Computed values

Within r2SCAN, a slab model of the (110) surface of Hf2RhZn (roughly 9 angstroms thick) is found to have a density of states within about 0.2 eV of the Fermi energy of 0.705 states/eV per atom.
TaMo7 (P4/mmm) was studied in r2SCAN, where its density of states within about 0.2 eV of the Fermi energy equals 0.486 states/eV per atom.
The (001) facet of ZrInSn (Cmcm) (8.3-Å-thick slab) was studied in HSE06, where its density of states within about 0.2 eV of the Fermi energy equals 0.599 states/eV per atom.
Within HSE06, Nb3W5 (P4/mmm) is found to have a density of states within about 0.2 eV of the Fermi energy of 0.408 states/eV per atom.
Within PBEsol, the (100) surface of CaIrPtSi2 (P4/nmm) (8.2 Å film) is found to have a density of states within about 0.2 eV of the Fermi energy of 0.528 states/eV per atom.
BaGa (Imma) was studied in rev-vdW-DF2, where its density of states within about 0.2 eV of the Fermi energy equals 0.697 states/eV per atom and its average v_F equals 4.218 10⁵ m/s.
Within OFR2, HfVPtS6 (P3m1) (on the lattice of HfNbPtS6) is found to have a density of states within about 0.2 eV of the Fermi energy of 0.296 states/eV per atom, a spin polarisation in the vicinity of the Fermi level of 74.73 % and a largest local magnetic moment (spin contribution) of 1.226 μ_B.
GeSi8C (R3m) (+0.5% biaxial strain parallel to (10-10)) was studied in LDA, where its density of states within about 0.2 eV of the Fermi energy equals 0.075 states/eV per atom.
Ti4MoRu3 (P4/mmm) was studied in PBEsol, where its density of states within about 0.2 eV of the Fermi energy equals 0.619 states/eV per atom, its VRH shear modulus G equals 92.92 GPa, its VRH Young's modulus equals 244.4 GPa, its C11 equals 375.5 GPa, its C12 equals 160.8 GPa and its C13 equals 130.6 GPa.
W2Ru2CN (Imm2) was studied in r2SCAN+SOC, where its density of states within about 0.2 eV of the Fermi energy equals 0.609 states/eV per atom.
FeGe2 (I4/mcm) (-2.4% uniaxial deformation along [001], cell otherwise fixed) was studied in r2SCAN+rVV10, where its density of states within about 0.2 eV of the Fermi energy equals 0.384 states/eV per atom, its spin polarisation in the vicinity of the Fermi level equals -2.86 % and its largest local magnetic moment (spin contribution) equals 1.884 μ_B. In the lab, unstrained FeGe2 (I4/mcm) shows an ordered moment of 1 μB (for Fe, 4.2 K, approximate).
Within vdW-DF-cx, Sn2Ge (Fm-3m) is found to have a density of states within about 0.2 eV of the Fermi energy of 0.394 states/eV per atom, an average v_F of 9.054 10⁵ m/s, a C11 of 47.83 GPa, a C12 of 43.74 GPa and a C44 of -5.03 GPa.
Within r2SCAN, Lu2PdAg (P4/mmm) (+0.5% uniaxial deformation along [110]) (remark: doubtful) is found to have a density of states within about 0.2 eV of the Fermi energy of 0.535 states/eV per atom and an average v_F of 7.027 10⁵ m/s.
In2Al2PAs3 (Cmmm) was studied in LAK, where its density of states within about 0.2 eV of the Fermi energy equals 0.436 states/eV per atom.
Within r2SCAN, TlInCdGeTe4 (I222) (fixed TlInCdGeSe4 cell) is found to have a density of states within about 0.2 eV of the Fermi energy of 0.108 states/eV per atom.
rutile-type PdF2 (P42/mnm) (relaxed from the Pnnm structure) was studied in LDA (VWN), where its density of states within about 0.2 eV of the Fermi energy equals 0.846 states/eV per atom.